First-principles data

GGA-PBE run on PdNiSeTe in P3m1 finished: volume of the unit cell (Z = 1) = 75.64 Å³